{"compound": "F1 Ho4 Na5 O16 Si4", "space_group": "I-4", "method": "DFT (r2SCAN)", "Miller coefficient [pm/V]": 0.011}